| formula | space group | method | result |
|---|---|---|---|
| Hf15Ru | Pm-3m | SG4 | unit cell volume 334.9 Å³; number of atoms in the cell 16 |
| Ca2Mg2SnGe | Imma | PBEsol | cell volume V 601.5 Å³; number of formula units Z 4 |
| Ti3Re3Si2B | P-62m | PBE | unit cell volume 122.0 Å³; number of atoms in the cell 9 |
| Mg3S2Se | R3m | MACE-MPA-0 (machine-learned potential) | unit cell volume (hexagonal axes, 18 atoms) 442.5 Å³ |
| NbWS5 | Pm | r2SCAN+rVV10 | unit cell volume 843.4 Å³; number of atoms in the cell 42; volume per atom 20.08 Å³ |
| Zr2FeNi6 | C2/m | r2SCAN | unit cell volume (Z = 2) 232.4 Å³ |
| Ag2MgGeO4 | I-4 | r2SCAN | volume of the conventional unit cell 219.7 Å³; number of formula units Z 2; volume per atom 13.73 Å³ |
| Ni2GaSb | Pmn2_1 | PBEsol | conventional cell volume (8 atoms) 118.1 Å³ |
| Zr2Nb3N5 | R-3m | PET-MAD-S 1.6 (machine-learned potential) | unit cell volume (hexagonal axes, 30 atoms) 340.1 Å³ |
| CaMg2Pd3 | P4/mmm | HSE06 | unit cell volume (Z = 1) 107.0 Å³ |
| Ca2LaGeN | P4/mmm | r2SCAN | volume of the conventional unit cell (5 atoms) 115.4 Å³; volume per atom 23.08 Å³ |
| CdRh2In | Fm-3m | SevenNet-0 (machine-learned potential) | conventional cell volume 271.0 Å³; number of atoms in the cell 16 |
| thorium sesquiselenide | Pnma | r2SCAN | conventional cell volume 529.8 Å³; number of atoms in the cell 20 |
| InBP2 | R3m | PBE | conventional cell volume (hexagonal axes) 222.3 Å³; number of formula units Z 3; volume per atom 18.52 Å³ |
| eta-Ti3NiAl2N | - | r2SCAN | unit cell volume (Z = 16) 1450 Å³ |
| barium nickel tungstate | Fm-3m | LDA | unit cell volume 496.4 Å³; number of formula units Z 4; volume per atom 12.41 Å³ |